| formula | symmetry | functional | result |
|---|---|---|---|
| Ca<sub>3</sub>Ag<sub>4</sub>Si<sub>4</sub> | #71 | r²SCAN | mean Ca Bader volume 14.3 Å^3; mean Ag Bader volume 23.5 Å^3; mean Si Bader volume 23.2 Å^3 |
| MgPt<sub>6</sub>Al<sub>8</sub> | #148 | r²SCAN | mean Mg Bader volume 5.2 Å^3; mean Pt Bader volume 31.2 Å^3; mean Al Bader volume 6.3 Å^3 |
| Sc2Pd3Ga5 | Cmc21 | r²SCAN | mean Sc Bader volume 11.7 Å^3; mean Pd Bader volume 21.2 Å^3; mean Ga Bader volume 16.1 Å^3 |
| Mg<sub>5</sub>Pd<sub>4</sub>Sn | #123 | r²SCAN | mean Mg Bader volume 5.9 Å^3; mean Pd Bader volume 27.1 Å^3; mean Sn Bader volume 34.4 Å^3 |
| MgPtNpO<sub>6</sub> | #163 | r²SCAN | mean Mg Bader volume 4.9 Å^3; mean Pt Bader volume 12.3 Å^3; mean Np Bader volume 13.8 Å^3; mean O Bader volume 12.8 Å^3 |
| Cu<sub>6</sub>MnCm<sub>4</sub>S<sub>10</sub> | #2 | r²SCAN | mean Cu Bader volume 12.3 Å^3; mean Mn Bader volume 11.5 Å^3; mean Bader volume per curium atom 19.0 Å^3; mean S Bader volume 22.5 Å^3 |
| TiIr<sub>3</sub>Zn<sub>2</sub> | #65 | r²SCAN | mean Ti Bader volume 8.2 Å^3; mean Ir Bader volume 18.5 Å^3; mean Zn Bader volume 9.8 Å^3 |
| Mg<sub>5</sub>Pt<sub>2</sub>AgIn<sub>2</sub> | #127 | r²SCAN | mean Mg Bader volume 6.9 Å^3; mean Pt Bader volume 34.2 Å^3; mean Ag Bader volume 36.6 Å^3; mean In Bader volume 28.2 Å^3 |
| Ra<sub>3</sub>MnSn<sub>2</sub>O<sub>9</sub> | #164 | r²SCAN+U | mean Ra Bader volume 23.1 Å^3; mean Mn Bader volume 7.2 Å^3; mean Sn Bader volume 9.9 Å^3; mean O Bader volume 12.5 Å^3 |
| Ta<sub>2</sub>Rh<sub>3</sub>Zn | #164 | r²SCAN | mean Ta Bader volume 13.4 Å^3; mean Rh Bader volume 17.4 Å^3; mean Zn Bader volume 11.0 Å^3 |
| pentlandite-type Co<sub>9</sub>Se<sub>8</sub> | - | r²SCAN | mean Co Bader volume 11.9 Å^3; mean Se Bader volume 21.9 Å^3 |
| RbLaCr<sub>2</sub>O<sub>8</sub> | #126 | r²SCAN | mean Rb Bader volume 27.3 Å^3; mean La Bader volume 18.1 Å^3; mean Cr Bader volume 7.1 Å^3; mean O Bader volume 15.9 Å^3 |
| Fe7Co2 | P-3m1 | r²SCAN | mean Fe Bader volume 11.3 Å^3; mean Co Bader volume 11.9 Å^3 |
| Zr2FePt3Si4 | P-4m2 | r²SCAN | mean Zr Bader volume 14.0 Å^3; mean Fe Bader volume 11.9 Å^3; mean Pt Bader volume 23.5 Å^3; mean Si Bader volume 11.4 Å^3 |
| AuAlSn | P4/nmm | r²SCAN | mean Au Bader volume 31.7 Å^3; mean Al Bader volume 8.4 Å^3; mean Sn Bader volume 24.2 Å^3 |
| SrMg2Pt2 | I4/mmm | r²SCAN | mean Sr Bader volume 18.8 Å^3; mean Mg Bader volume 6.6 Å^3; mean Pt Bader volume 37.9 Å^3 |
| Ti<sub>2</sub>TaAl<sub>3</sub> | #65 | r²SCAN | mean Ti Bader volume 12.1 Å^3; mean Ta Bader volume 22.3 Å^3; mean Al Bader volume 16.8 Å^3 |
| cyclopentadienylzirconium tribromide (ZrC<sub>5</sub>H<sub>5</sub>Br<sub>3</sub>) | #2 | r²SCAN+rVV10 | mean Zr Bader volume 12.7 Å^3; mean C Bader volume 10.5 Å^3; mean H Bader volume 6.2 Å^3; mean Br Bader volume 35.2 Å^3 |
| HoIrSn | #189 | r²SCAN | mean Ho Bader volume 15.5 Å^3; mean Ir Bader volume 25.8 Å^3; mean Sn Bader volume 20.9 Å^3 |
| Sc3MnGa2 | Cmmm | r²SCAN | mean Sc Bader volume 12.4 Å^3; mean Mn Bader volume 23.2 Å^3; mean Ga Bader volume 26.5 Å^3 |
| Fe5Pt6Al | Cmmm | r²SCAN | mean Fe Bader volume 10.1 Å^3; mean Pt Bader volume 18.7 Å^3; mean Al Bader volume 5.1 Å^3 |
| Y<sub>3</sub>Pd<sub>12</sub>Sn | #123 | r²SCAN | mean Y Bader volume 13.2 Å^3; mean Pd Bader volume 17.9 Å^3; mean Sn Bader volume 15.5 Å^3 |
| Sr<sub>2</sub>LaIr | #38 | r²SCAN+rVV10 | mean Sr Bader volume 36.3 Å^3; mean La Bader volume 37.8 Å^3; mean Ir Bader volume 38.9 Å^3 |
| PdCr<sub>6</sub>S<sub>8</sub> | #148 | r²SCAN | mean Pd Bader volume 22.5 Å^3; mean Cr Bader volume 10.3 Å^3; mean S Bader volume 23.1 Å^3 |